Computed values

With DFT-r2SCAN, we obtain for BaMg5Pd2 in Immm an ε′(633 nm) of -14 and an absorptive part ε2 of the complex permittivity for 633 nm light of 8.0.
With DFT-r2SCAN, we obtain for Ag2BiAlS4 in Pmn2_1 (temperature: 300 K) a 100 × F_cubic/F_harmonic at classical thermal displacements of 23, a four-phonon share of heat-carrying phonon scattering in per cent of 25 and a percentage contribution of tunneling to thermal conductivity of 26.